First-principles data

According to r2SCAN meta-GGA, Nb16Co15Ge16 [I-43m] has a unit-cell volume (94 atoms) of 1444 Å³.